1. cubic IrFe2Si (No. 216): DFT (r2SCAN) cell volume V (Z = 4) 194.9 Å³
2. 4H-Ag (No. 194): DFT (r2SCAN) cell volume V (4 atoms) 69.17 Å³
3. Tl2NiCl5 (I4mm): MACE-MPA-0 (machine-learned potential) cell volume V (Z = 2) 482.0 Å³, volume per atom 30.13 Å³
4. trigonal Cu4LiS4 (No. 164): DFT-PBEsol cell volume V (9 atoms) 138.5 Å³
5. monoclinic Mn3Rb2F12 (No. 12): DFT-PBE cell volume V 594.7 Å³, number of formula units Z 2
6. monoclinic ZrO2 (P21/c): DFT-PBEsol cell volume V (Z = 4) 139.8 Å³
7. hexagonal MoTaN2 (No. 187): DFT-PBE cell volume V (Z = 2) 84.05 Å³, volume per atom 10.51 Å³
8. rhombohedral Sc4S (No. 166): MS1 cell volume V (hexagonal axes, Z = 3) 347.2 Å³
9. Sr2HfPbO6 (P21/c): SevenNet-0+D3(BJ) (machine-learned potential) cell volume V 285.4 Å³, number of atoms in the cell 20
10. tetragonal NbTaC2 (No. 141): PET-OMat-S (machine-learned potential) cell volume V 181.3 Å³, number of formula units Z 4, volume per atom 11.33 Å³
11. orthorhombic Ni2PdP (No. 63): PET-OMat-S (machine-learned potential) cell volume V 193.3 Å³, number of atoms in the cell 16
12. Cu12Ti5O16 (I23): hybrid DFT (HSE06) cell volume V (Z = 2) 1343 Å³
13. monoclinic SnNi2Sr2 (No. 15): DFT-PBE cell volume V 475.2 Å³, number of formula units Z 4
14. tetragonal CuSrAs (No. 129): DFT (r2SCAN) cell volume V (6 atoms) 131.8 Å³
15. monoclinic Cu29Se16 (No. 6): DFT (r2SCAN) cell volume V (45 atoms) 769.9 Å³, volume per atom 17.11 Å³
16. cubic AlScYMg (No. 216): DFT (r2SCAN) cell volume V (16 atoms) 365.3 Å³
17. cubic inverse perovskite Ba3NSb: MACE-MPA-0 (machine-learned potential) cell volume V 169.6 Å³, number of formula units Z 1, volume per atom 33.93 Å³
18. trigonal SnTaHfSe6 (No. 156): r2SCAN+D3(BJ) cell volume V (Z = 1) 220.3 Å³, volume per atom 24.48 Å³
19. PdNiSeTe (P3m1): PET-OMat-S (machine-learned potential) cell volume V 74.84 Å³, number of formula units Z 1
20. rhombohedral AgCuPtPd (No. 160): DFT (r2SCAN) cell volume V (hexagonal axes, 12 atoms) 177.1 Å³
21. Mg2Gd3In (Cmmm): DFT-PBEsol cell volume V 319.9 Å³, number of formula units Z 2, volume per atom 26.66 Å³
22. rhombohedral BiFeO3 (R3c): DFT (LDA) cell volume V (hexagonal axes, Z = 6) 347.4 Å³, volume per atom 11.58 Å³
23. cubic SbNa3: DFT (r2SCAN) cell volume V 412.0 Å³, number of formula units Z 4
24. orthorhombic Ca5Sr7 (No. 65): DFT (r2SCAN) cell volume V 1206 Å³, number of formula units Z 2
25. monoclinic Bi3SbS2Te3Se (No. 8): r2SCAN+rVV10 cell volume V (20 atoms) 612.0 Å³
26. orthorhombic Zn3Ag2Ir (No. 65): DFT (r2SCAN) cell volume V (24 atoms) 356.4 Å³, volume per atom 14.85 Å³
27. YSc2Al3N6 (Cm): DFT-PBEsol cell volume V 309.1 Å³, number of formula units Z 2
28. cubic Zr4C3N (No. 221): PET-OMAD-S (machine-learned potential) cell volume V (8 atoms) 99.72 Å³
29. bct Si (I4/mmm): DFT-PBEsol cell volume V (8 atoms) 171.9 Å³
30. LiNbO3-type SnZnO3 (No. 161): DFT (LDA) cell volume V (hexagonal axes) 325.0 Å³, number of formula units Z 6
31. monoclinic Bi4SrBaO12 (No. 12): DFT-PBEsol cell volume V (36 atoms) 600.9 Å³, volume per atom 16.69 Å³
32. trigonal HfSSe (No. 156): rev-vdW-DF2 cell volume V (3 atoms) 70.55 Å³